First-principles data

DFT-r2SCAN gives Mn1 Ta2 V3 (space group P6$_{3}$/mmc, #194) a V/N of 14.4 Å^3/atom. rVV10 gives Mo1 S2 Se2 Sn1 (space group Pm, #6) (under an applied pressure of 4 GPa) a V/N of 21.5 Å^3/atom. r²SCAN+rVV10 gives C$_{16}$H$_{16}$O$_{3}$ (space group P$\bar{1}$, #2) a V/N of 9.0 Å^3/atom. DFT-r2SCAN gives Mn2 Os1 Si1 (space group Pmmm, #47) (remark: doubtful) a V/N of 12.4 Å^3/atom. DFT-PBEsol predicts that O8 Rb2 Se2 Sn1 (space group R$\bar{3}$m, #166) has a V/N of 16.0 Å^3/atom. DFT-r2SCAN predicts that CsTlRuH6 (space group F-43m) has a V/N of 14.1 Å^3/atom. DFT-PBEsol predicts that I4 In1 Na2 Tl1 (space group Imma, #74) has a V/N of 36.7 Å^3/atom. r²SCAN+rVV10 predicts that Nd2 S1 Si1 (space group Cmcm, #63) has a V/N of 23.9 Å^3/atom. HSE06+D3 gives Mo1 S4 W1 (space group Pm, #6) a V/N of 16.6 Å^3/atom. DFT-r2SCAN predicts that Hf1 La3 Pd12 (space group P4/mmm, #123) has a V/N of 17.8 Å^3/atom. DFT-r2SCAN predicts that Ce1 N4 Nd2 Pm1 (space group P2/m, #10) has a V/N of 16.7 Å^3/atom. Stillinger-Weber (force field) gives S5 Se2 Te1 Zn8 (space group P3m1, #156) (+0.75% isotropic strain within the (0001) plane) a V/N of 22.0 Å^3/atom.